Calculated properties

WAl (space group #227); r²SCAN; interband ε2 (3 eV) 14; interband ε2 (5 eV) 14
InP3 (space group R-3m); r²SCAN; interband ε2 (3 eV) 15; interband ε2 (5 eV) 16
FeNi2 (space group #63); r²SCAN; interband ε2 (0.5 eV) 31; interband ε2 (0.75 eV) 31; interband ε2 (1 eV) 25; interband ε2 (1.25 eV) 22; interband ε2 (1.5 eV) 28; interband ε2 (2 eV) 29
Ti3Fe2Cu (space group #123); r²SCAN; interband ε2 (0.5 eV) 34; interband ε2 (0.75 eV) 33; interband ε2 (1 eV) 25; interband ε2 (1.25 eV) 20; interband ε2 (1.5 eV) 21; interband ε2 (2 eV) 19
CuZnTe2 (space group #122); r²SCAN+rVV10; interband ε2 (3 eV) 1.2; interband ε2 (5 eV) 13
Ti3AuAl2 (space group #123); r²SCAN; interband ε2 (0.5 eV) 47; interband ε2 (0.75 eV) 37; interband ε2 (1 eV) 29; interband ε2 (1.25 eV) 28; interband ε2 (1.5 eV) 26; interband ε2 (2 eV) 18
FePd6Cu (space group #123); r²SCAN; interband ε2 (3 eV) 11; interband ε2 (5 eV) 5.2
ScMoB4 (space group #191); r²SCAN; interband ε2 (3 eV) 12; interband ε2 (5 eV) 10
Ti5Si3 (space group P63/mcm); r²SCAN; interband ε2 (3 eV) 11; interband ε2 (5 eV) 8.2
Sc4FeAg3 (space group #123); r²SCAN; interband ε2 (0.5 eV) 64; interband ε2 (0.75 eV) 24; interband ε2 (1 eV) 15; interband ε2 (1.25 eV) 13; interband ε2 (1.5 eV) 9.5; interband ε2 (2 eV) 8.4
SmIrGe2 (space group #71); r²SCAN; interband ε2 (3 eV) 14; interband ε2 (5 eV) 11
YSb2 (space group Cmce); r²SCAN+rVV10; interband ε2 (3 eV) 15; interband ε2 (5 eV) 9.4
RhIrPt (space group #156); r²SCAN; interband ε2 (0.5 eV) 205; interband ε2 (0.75 eV) 117; interband ε2 (1 eV) 68; interband ε2 (1.25 eV) 52; interband ε2 (1.5 eV) 41; interband ε2 (2 eV) 28
Ca2Cu5Zn5 (space group #47); r²SCAN; interband ε2 (0.5 eV) 47; interband ε2 (0.75 eV) 58; interband ε2 (1 eV) 37; interband ε2 (1.25 eV) 19; interband ε2 (1.5 eV) 11; interband ε2 (2 eV) 6.0
Pd3Pt4Al2 (space group #12); r²SCAN; interband ε2 (0.5 eV) 90; interband ε2 (0.75 eV) 57; interband ε2 (1 eV) 45; interband ε2 (1.25 eV) 37; interband ε2 (1.5 eV) 35; interband ε2 (2 eV) 27
MgZrIn (space group #38); r²SCAN; interband ε2 (3 eV) 16; interband ε2 (5 eV) 9.5
LaScPt2Zn2 (space group P-3m1); r²SCAN; interband ε2 (0.5 eV) 67; interband ε2 (0.75 eV) 53; interband ε2 (1 eV) 33; interband ε2 (1.25 eV) 22; interband ε2 (1.5 eV) 21; interband ε2 (2 eV) 12
La8RuGa2 (space group #12); r²SCAN; interband ε2 (3 eV) 15; interband ε2 (5 eV) 5.6
RuAuAl2 (space group #65); r²SCAN; interband ε2 (0.5 eV) 32; interband ε2 (0.75 eV) 28; interband ε2 (1 eV) 18; interband ε2 (1.25 eV) 15; interband ε2 (1.5 eV) 15; interband ε2 (2 eV) 9.5
SrRh6Bi4 (space group #187); r²SCAN; interband ε2 (3 eV) 13; interband ε2 (5 eV) 7.6
CaCu2P2 (space group #139); r²SCAN; interband ε2 (0.5 eV) 7.1; interband ε2 (0.75 eV) 4.8; interband ε2 (1 eV) 7.9; interband ε2 (1.25 eV) 8.1; interband ε2 (1.5 eV) 10; interband ε2 (2 eV) 14
V6AuGe (space group #200); r²SCAN; interband ε2 (0.5 eV) 73; interband ε2 (0.75 eV) 56; interband ε2 (1 eV) 42; interband ε2 (1.25 eV) 44; interband ε2 (1.5 eV) 42; interband ε2 (2 eV) 30
LaInAl (space group Immm); r²SCAN; interband ε2 (0.5 eV) 13; interband ε2 (0.75 eV) 9.8; interband ε2 (1 eV) 14; interband ε2 (1.25 eV) 22; interband ε2 (1.5 eV) 24; interband ε2 (2 eV) 15
ZrCu6Si2 (space group #123); r²SCAN; interband ε2 (3 eV) 15; interband ε2 (5 eV) 8.0